First-principles data

When triclinic C16H19IO3S (space group P-1) is calculated with r²SCAN+rVV10, the electrons per atom (filled shells, S 3p) is 1.6, the band centre from the valence band top (filled shells, S 3p) is -7.34 eV, the electrons per atom (filled shells, I 5p) is 4.9 and the band centre from the valence band top (filled shells, I 5p) is -1.80 eV.
When cubic CdMn7O12 is calculated with r²SCAN+U, the electrons per atom (filled shells, Cd 4d) is 10, the band centre from the Fermi level (filled shells, Cd 4d) is -8.60 eV, the electrons per atom (filled shells, Mn 3d) is 4.9, the band centre from the Fermi level (filled shells, Mn 3d) is -4.69 eV, the electrons per atom (filled shells, O 2p) is 5.1 and the band centre from the Fermi level (filled shells, O 2p) is -4.39 eV.
We ran DFT-r2SCAN on tetragonal K2SnCl2F4 (space group I4/mmm) and found that its electrons per atom (filled shells, K 3p) is 6.0, its band centre from the valence band top (filled shells, K 3p) is -10.00 eV, its electrons per atom (filled shells, Sn 5s) is 0.7, its band centre from the valence band top (filled shells, Sn 5s) is -5.64 eV, its electrons per atom (filled shells, Sn 5p) is 0.8 and its band centre from the valence band top (filled shells, Sn 5p) is -3.03 eV.
We ran DFT-r2SCAN on LaPd2Ga5 (space group Immm) and found that its electrons per atom (filled shells, Ga 4s) is 1.1, its band centre from the Fermi level (filled shells, Ga 4s) is -6.68 eV, its electrons per atom (filled shells, Ga 4p) is 2.0 and its band centre from the Fermi level (filled shells, Ga 4p) is -3.68 eV.